Calculated properties

Task: estimate the Boltzmann equation in r²SCAN+U result for SmMoO$_{3}$ [Cmcm].
Answer: proportion of κ$_{lat}$ due to intermode phonon tunnelling at 300 K (Boltzmann transport, r²SCAN+U) 2.00 % and average frequency-normalised phonon broadening at 300 K at the r2SCAN+U level 1.3 %